Calculated properties

We ran PBEsol on a (110)-oriented surface of CoNi$_7$Si$_8$ in P-1 (non-spin-polarized) and found that its workfunction is 5.11 eV.

We ran r²SCAN+rVV10 shifted to the HSE06 gap on C$_9$H$_6$O$_4$Zn in P2$_1$/c and found that its refractive index n (λ → ∞) is 1.80, its high-frequency dielectric constant is 3.24, its index of refraction n for 589 nm light is 1.85, its long-wavelength Δn is 0.218, its birefringence value (Δn) at λ = 589 nm is 0.250 and its V-number is 20.

We ran PBEsol on Pd$_3$Se$_4$ in C2/m and found that its K$_0$ is 94 GPa.

We ran r2SCAN on Y$_3$Mg$_2$Cu$_3$ in Cmcm and found that its shear modulus G is 21 GPa and its E is 56 GPa.

When Mg$_{0.28}$In$_{0.26}$Sn$_{0.23}$Zn$_{0.23}$O$_{1.36}$ glass is calculated with r²SCAN with HSE06's shift (remark: a learned potential made the glass), the real part of the refractive index at 633 nm is 2.012.

When interstitial Ag in alpha-quartz SiO2 in P3221 is calculated with r²SCAN with HSE06 band edges (remark: further charges may be stable), the emission FWHM at 300 K for hole capture in charge state -1 is 0.73 eV.

When CoMnP2O7 in P1 (at 300 K) is calculated with r²SCAN+U, the phonon thermal conductivity is 1.9 W m⁻¹ K⁻¹, the lattice contribution to thermal conductivity in the isotopically pure limit is 1.9 W m⁻¹ K⁻¹, the lattice thermal conductivity κ$_L$ for 100 nm grains is 1.7 W m⁻¹ K⁻¹, the lattice thermal diffusivity α$_L$ is 0.75 mm²/s and the volumetric heat capacity at constant volume is 2.48 MJ/(m³ K).

We ran r²SCAN+rVV10 on Ba$_2$Ca$_2$BiSbN in I4mm (remark: metallic, and in good metals electrons carry most of the heat) and found that its ratio of bulk modulus to shear modulus is 1.88, its longitudinal speed of sound is 3.64 km s⁻¹, its speed of sound (transverse waves) is 2.03 km s⁻¹, its mean sound velocity v$_m$ is 2.26 km s⁻¹, its Debye characteristic temperature is 214 K and its minimum lattice thermal conductivity is 0.43 W m⁻¹ K⁻¹.